Computed values

Within diffusion Monte Carlo on cohesion (with LDA's fixed nodes), the barium carbide BaC2 (P4_2/mnm, #136) is found to have a cohesive energy by diffusion Monte Carlo of 5.78 eV per atom.